Calculated properties

titanium tantalum niobium boride Ti₂TaNb₂B₆ (Cmmm, no. 65) | r2SCAN | titanium 3d density of states at the Fermi energy per eV per titanium atom: 0.40 | tantalum 5d density of states at the Fermi energy per eV per tantalum atom: 0.22 | niobium 4d density of states at the Fermi energy per eV per niobium atom: 0.39 | boron 2p density of states at the Fermi energy per eV per boron atom: 0.041
MoZn7 (Fm-3m) | r2SCAN | molybdenum 4d density of states at the Fermi energy per eV per molybdenum atom: 0.99 | zinc 3d density of states at the Fermi energy per eV per zinc atom: 0.008
intermetallic MgAu₈Sn₂ (Immm, no. 71) | r2SCAN | gold 5d density of states at the Fermi energy per eV per gold atom: 0.077 | tin 5s density of states at the Fermi energy per eV per tin atom: 0.081 | tin 5p density of states at the Fermi energy per eV per tin atom: 0.46
Ag6SnBi (P-6m2) | r2SCAN | silver 4d density of states at the Fermi energy per eV per silver atom: 0.048 | tin 5s density of states at the Fermi energy per eV per tin atom: 0.069 | tin 5p density of states at the Fermi energy per eV per tin atom: 0.60 | bismuth 6s density of states at the Fermi energy per eV per bismuth atom: 0.038 | bismuth 6p density of states at the Fermi energy per eV per bismuth atom: 0.64
intermetallic LaRhPt₄ (Cmmm, no. 65) | r2SCAN | lanthanum 5d density of states at the Fermi energy per eV per lanthanum atom: 0.14 | lanthanum 4f density of states at the Fermi energy per eV per lanthanum atom: 0.052 | rhodium 4d density of states at the Fermi energy per eV per rhodium atom: 0.82 | platinum 5d density of states at the Fermi energy per eV per platinum atom: 0.45
Chevrel-phase Mo₃Te₄ | r2SCAN | molybdenum 4d density of states at the Fermi energy per eV per molybdenum atom: 0.37 | tellurium 5s density of states at the Fermi energy per eV per tellurium atom: 0.008 | tellurium 5p density of states at the Fermi energy per eV per tellurium atom: 0.24
Ca3Ag4In (P4/mmm) | r2SCAN | calcium 3d density of states at the Fermi energy per eV per calcium atom: 0.50 | silver 4d density of states at the Fermi energy per eV per silver atom: 0.036 | indium 5s density of states at the Fermi energy per eV per indium atom: 0.054 | indium 5p density of states at the Fermi energy per eV per indium atom: 0.85
nickel arsenide Ni₅As (C2/m, no. 12) | r2SCAN | nickel 3d density of states at the Fermi energy per eV per nickel atom: 1.15 | arsenic 4s density of states at the Fermi energy per eV per arsenic atom: 0.052 | arsenic 4p density of states at the Fermi energy per eV per arsenic atom: 0.23
TaNbGa2 (Pmc21) | r2SCAN | tantalum 5d density of states at the Fermi energy per eV per tantalum atom: 0.30 | niobium 4d density of states at the Fermi energy per eV per niobium atom: 0.33 | gallium 4s density of states at the Fermi energy per eV per gallium atom: 0.002 | gallium 4p density of states at the Fermi energy per eV per gallium atom: 0.040
titanium vanadium telluride Ti₆VTe₂ (P6̄2m, no. 189) | r2SCAN | titanium 3d density of states at the Fermi energy per eV per titanium atom: 0.73 | vanadium 3d density of states at the Fermi energy per eV per vanadium atom: 0.55 | tellurium 5s density of states at the Fermi energy per eV per tellurium atom: 0.004 | tellurium 5p density of states at the Fermi energy per eV per tellurium atom: 0.038
intermetallic Ba₆Ag₂Zn (Fmmm, no. 69) | r2SCAN+rVV10 | barium 5d density of states at the Fermi energy per eV per barium atom: 1.06 | silver 4d density of states at the Fermi energy per eV per silver atom: 0.043 | zinc 3d density of states at the Fermi energy per eV per zinc atom: 0.008
BaCuZn4 (C2/m) | r2SCAN | barium 5d density of states at the Fermi energy per eV per barium atom: 0.92 | copper 3d density of states at the Fermi energy per eV per copper atom: 0.081 | zinc 3d density of states at the Fermi energy per eV per zinc atom: 0.007